Formula & Space group & Case & experiment & Theory & Remark & Result \\
\hline
C3H5Cl5NNb & No. 33 & - & - & HSE06+D3(BJ) & - & computed band gap 3.67 eV \\
Cr5V3 & No. 229 & - & - & PET-OMat-S (machine-learned potential) & - & formation energy -0.07 eV per atom \\
CrNbP & No. 62 & - & - & r²SCAN+SOC & - & orbital moments (spins along b, Nb) -0.005 μB; orbital moments (spins along a, Nb) -0.004 μB \\
MgCdSi2As4 & I-4 & Ag on Mg's site & - & the study of a defect (r²SCAN, along one configuration coordinate) & - & width of the defect's emission band at half its height, at 300 K 0.17 eV \\
C12H6N2O2S & No. 14 & - & - & DFT (LDA) & doubtful: the result may have an error that comes from the set-up or the analysis & hole mass (harmonic mean over directions) 4.081 m_e \\
Sr2MnMoN4 & Pmmn & - & - & DFT (r2SCAN) & - & computed band gap 0.79 eV \\
titanite-type AlCaSiO4F & - & vacant aluminum site (Va(Al)), in the growth that favours it most & - & r²SCAN with HSE06 band edges & further charges may be stable & formation energy with Fermi level at valence band top (charge +1) 5.92 eV; formation energy with Fermi level at valence band top (charge 0) 6.75 eV; formation energy with Fermi level at valence band top (charge -1) 8.33 eV; formation energy with Fermi level at valence band top (charge -2) 9.78 eV; formation energy with Fermi level at valence band top (charge -3) 13.05 eV \\
RuZrB4 & No. 55 & - & - & DFT (r2SCAN) & - & quadrupole coupling size (Ru) 9.42 MHz; highest NQR line (Ru) 2.80 MHz \\
MoN on InAs(110) & - & - & - & r²SCAN with HSE06 band edges & this method failed a lab check: a barrier's change between two contacts on one III–V crystal; this method failed a lab check: a barrier's change between two nitrides or other such compounds on Si or Ge & electron barrier -0.466 eV; hole barrier 0.715 eV \\
AlInZnTeSe3 & No. 1 & at 600 K & - & r²SCAN+rVV10 & - & lattice thermal conductivity (a) 2.7 W/(m K); lattice thermal conductivity (b) 2.6 W/(m K); lattice thermal conductivity (c) 2.8 W/(m K) \\
Pm2NdPrN4 & No. 10 & - & - & DFT (r2SCAN) & - & volume 17.0 Å³ per atom \\
iron monosilicide (FeSi) & No. 221 & +2% biaxial strain in the (111) plane & - & PET-MAD-S 1.6 (machine-learned potential) & - & lowest optical phonon at the zone centre (negative if imaginary) 300.1 cm⁻¹ \\
Mo4Be3ZnN8 & No. 160 & - & - & DFT (PBEsol) & - & shear modulus 149 GPa; Young's modulus 380 GPa \\
Al2C3N6 & No. 167 & substitutional silicon impurity at the nitrogen site (Si(N)) & - & hybrid DFT (HSE06) & further charges may be stable & transition level above valence band (+3/+1) 2.34 eV; transition level below conduction band (+3/+1) 1.84 eV; transition level above valence band (+1/0) 2.60 eV; transition level below conduction band (+1/0) 1.57 eV; transition level above valence band (0/-1) 3.11 eV; transition level below conduction band (0/-1) 1.07 eV \\
amorphous 82.4HfO2-13.5Al2O3-4.1Ta2O5 (mol%) & - & - & - & r²SCAN+rVV10 & a learned potential made the glass & density 8.12 g/cm³ \\
Mg2GeSe4 & No. 62 & germanium-on-selenium antisite defect (Ge(Se)), site 8d at 0.17 0.52 0.25 & - & hybrid DFT (HSE06) & - & transition level above valence band (-1/-2) 2.12 eV; transition level below conduction band (-1/-2) 0.31 eV \\
B20 ruthenium monosilicide & - & interstitial hydrogen atom (H(i)), in the growth that favours it most & - & r²SCAN with HSE06 band edges & further charges may be stable & formation energy with Fermi level at valence band top (charge +1) 1.11 eV \\
PdBa3As2 & No. 62 & - & - & DFT (r2SCAN) & - & shear modulus 19 GPa; Young's modulus 48 GPa \\
TaCo3 & R-3m & - & - & DFT (r2SCAN) & - & highest phonon frequency 292 cm-1; mean phonon frequency 192 cm-1; Debye temperature of the mean phonon frequency 369 K; widest phonon gap 0 cm-1; zero point energy 35.7 meV/atom; isochoric specific heat at 298 K 0.258 J/(g K) \\
Ga2AlAsTe3 & Cm & - & - & r²SCAN+rVV10 & - & vibrational free energy (50 K) 28 meV/atom; vibrational free energy (100 K) 23 meV/atom; vibrational free energy (298 K) -35 meV/atom; vibrational free energy (600 K) -182 meV/atom; vibrational free energy (1000 K) -436 meV/atom \\
spinel Al5CuS8 & - & - & - & DFT (r2SCAN) & - & electron Frohlich coupling 0.774; electron polaron binding 44 meV; electron polaron mass 0.62 m_e; mean longitudinal polar phonon 56 meV \\
ErSmTl2Se4 & No. 10 & - & - & r²SCAN+rVV10 & 4f levels left out & energy above hull 3 meV/atom; density 7.53 g/cm³; formation energy with spin-orbit coupling -1.562 eV/atom \\
C40 niobium disilicide (11-21) surface & - & - & NbSi2 (P6222): work function = 4.34 eV & DFT (PBEsol) & - & work function 4.37 eV \\
HgCuO2 & No. 14 & - & - & r²SCAN+U & - & largest atomic moment 0.65 μB; magnetisation 0.00 T; lead of parallel spins over the best other order -15 meV per magnetic atom \\
BaGeB2O6 & No. 148 & - & - & DFT (r2SCAN) & - & elastic constant (C11) 288 GPa; elastic constant (C12) 80.4 GPa; elastic constant (C13) 88.0 GPa; elastic constant (C33) 118 GPa; elastic constant (C44) 36.0 GPa; elastic constant (C14) 15.2 GPa \\
TiAsO4F & No. 15 & at 600 K & - & DFT (r2SCAN) & - & lattice thermal conductivity (a) 3.9 W/(m K); lattice thermal conductivity (b) 1.8 W/(m K); lattice thermal conductivity (c) 3.6 W/(m K) \\
Y3CaSe4 & No. 65 & - & - & DFT (r2SCAN) & - & states at the Fermi level 0.43 per eV per atom \\
monoclinic Cu2SiS3 & No. 9 & at 300 K & - & DFT (r2SCAN) & - & frequency below which heat is carried in 100 nm grains (50%) 49 cm-1; frequency below which heat is carried in 100 nm grains (90%) 78 cm-1 \\
MoNa5O4N & No. 63 & - & - & DFT (r2SCAN) & - & electron mass (along c) 2.1 m_e; electron mass (along a) 3.0 m_e; electron mass (along b) 18 m_e \\
Sc6Mg5Al & Cmmm & - & - & DFT (r2SCAN) & - & resistivity times mean free path along worst axis 18.8 ×10⁻¹⁶ Ω m² \\
PuNi3-type Fe3Gd & - & Mössbauer signal from 155Gd nuclei & - & DFT (r2SCAN) & - & mean isomer shift against a source in SmPd3 0.15 mm/s \\
Zn8Y & No. 139 & - & - & DFT (r2SCAN) & - & states at the Fermi level 0.29 per eV per atom \\